Computed values

According to rVV10, SnPt2S2Te2Se2 [Cm] has a volume of the conventional unit cell (18 atoms) of 434.6 Å³ and a volume per atom of 24.14 Å³.
According to DFT-r2SCAN, Ga3Al2P3As2 [Imm2] has a volume of the conventional unit cell of 425.9 Å³ and a number of formula units Z of 2.
At the PET-OMat-S (machine-learned potential) level, Sc<sub>2</sub>YGa<sub>2</sub>N<sub>5</sub> [R3m, No. 160] shows a volume of the conventional unit cell (hexagonal axes) of 343.4 Å³ and a number of formula units Z of 3.
According to DFT-HSE06, PmTiO<sub>3</sub>Cl [C2/m, No. 12] has a volume of the conventional unit cell (Z = 4) of 377.3 Å³.
According to PET-OMAD-S (machine-learned potential), MgBe<sub>2</sub>PN [C2/m, No. 12] has a volume of the conventional unit cell of 215.0 Å³, a number of formula units Z of 4 and a volume per atom of 10.75 Å³.
According to DFT-r2SCAN, CdInSbS [R3m, No. 160] has a volume of the conventional unit cell (hexagonal axes, 12 atoms) of 363.1 Å³ and a volume per atom of 30.26 Å³.
At the PET-OMat-S (machine-learned potential) level, La<sub>4</sub>InSnGe<sub>4</sub> [P4/m, No. 83] shows a volume of the conventional unit cell of 266.0 Å³, a number of atoms in the cell of 10 and a volume per atom of 26.60 Å³.
At the HSE06+D3 level, GaAl2S3 [C2/m] shows a volume of the conventional unit cell of 541.9 Å³, a number of atoms in the cell of 24 and a volume per atom of 22.58 Å³.
At the rev-vdW-DF2 level, Nb<sub>2</sub>Te<sub>3</sub>Se<sub>3</sub> [Pm, No. 6] shows a volume of the conventional unit cell of 194.4 Å³ and a number of formula units Z of 1.
At the DFT-PBEsol level, Mg<sub>2</sub>Cd<sub>2</sub>SnSiO<sub>8</sub> [Imm2, No. 44] shows a volume of the conventional unit cell (28 atoms) of 326.6 Å³ and a volume per atom of 11.67 Å³.
According to DFT-r2SCAN, HfCrRuAl [F-43m, No. 216] has a volume of the conventional unit cell (Z = 4) of 247.5 Å³.
At the DFT-PBEsol level, TiHfNiAu [P4mm, No. 99] shows a volume of the conventional unit cell of 63.85 Å³ and a number of formula units Z of 1.
At the DFT-PBEsol level, K<sub>3</sub>Zn<sub>2</sub>F<sub>7</sub> [I4/mmm, No. 139] shows a volume of the conventional unit cell (24 atoms) of 346.9 Å³.
At the DFT-PBEsol level, α-cristobalite SiO<sub>2</sub> [P4<sub>1</sub>2<sub>1</sub>2, No. 92] shows a volume of the conventional unit cell of 177.7 Å³ and a number of atoms in the cell of 12.
According to rigid-ion Morse (force field), TiGeO4 [Cmmm] has a volume of the conventional unit cell (12 atoms) of 119.1 Å³ and a volume per atom of 9.925 Å³.
According to PET-OMAD-S (machine-learned potential), ScHf<sub>2</sub>Pt<sub>3</sub> [P4/mmm, No. 123] has a volume of the conventional unit cell (6 atoms) of 106.8 Å³.
At the DFT-PBEsol level, β-HGaO<sub>2</sub> shows a volume of the conventional unit cell (8 atoms) of 62.67 Å³.
According to DFT-r2SCAN, LiTaO<sub>2</sub> [P6<sub>3</sub>/mmc, No. 194] has a volume of the conventional unit cell of 75.97 Å³, a number of atoms in the cell of 8 and a volume per atom of 9.497 Å³.
According to r2SCAN+rVV10, K<sub>3</sub>Ge(OH)S<sub>3</sub>·H<sub>2</sub>O [P-1, No. 2] has a volume of the conventional unit cell of 449.0 Å³, a number of formula units Z of 2 and a volume per atom of 18.71 Å³.
At the DFT-r2SCAN level, RbBa3NbO6 [R-3c] shows a volume of the conventional unit cell (hexagonal axes, 66 atoms) of 1179 Å³.
According to DFT-r2SCAN, Zn<sub>3</sub>O<sub>2</sub> [P4<sub>2</sub>/mcm, No. 132] has a volume of the conventional unit cell (Z = 2) of 203.7 Å³.
According to DFT-HSE06, Cu<sub>2</sub>ThSe<sub>3</sub> [Cmcm, No. 63] has a volume of the conventional unit cell (24 atoms) of 614.9 Å³.
According to DFT-r2SCAN, Zr4MoC5 [R-3m] has a volume of the conventional unit cell (hexagonal axes, 30 atoms) of 373.5 Å³.
According to MACE-MPA-0 (machine-learned potential), Ca<sub>3</sub>Zr<sub>2</sub>TiN<sub>6</sub> [C2/m, No. 12] has a volume of the conventional unit cell (Z = 2) of 309.6 Å³.